Calculations on LaMg5P4 [P-3m1, No. 164] with DFT-r2SCAN yield a λ_dip (reflectance) of 740 nm and a dip reflectivity R_dip of 17 %.

Calculations on NaInTe2 [R-3m, No. 166] with r²SCAN+rVV10 yield a crystal density of 5.49 g/cc, a formation energy with respect to competing phases of 32 meV/atom and an energy of cohesion of 2.88 eV per atom.

Calculations on BaIrZn2Ge [P4/mmm] with DFT-r2SCAN yield an average atomic basin volume of barium from Bader analysis of 27.8 Å^3, an average atomic basin volume of iridium from Bader analysis of 24.3 Å^3, an average atomic basin volume of zinc from Bader analysis of 19.0 Å^3 and an average atomic basin volume of germanium from Bader analysis of 23.6 Å^3.

With r²SCAN+rVV10 shifted to the HSE06 gap, we obtain for CsRbPbS2 [C2/m, No. 12] a calculated absorption onset relative to the band gap of 0.31 eV, an energy at which direct absorption first reaches 10 per micrometre of 3.52 eV, a direct optical absorption coefficient α at λ = 589 nm of 4.0 per μm and a theoretical maximum power conversion efficiency of a 0.5 μm thick solar cell from direct absorption of 19.8 %.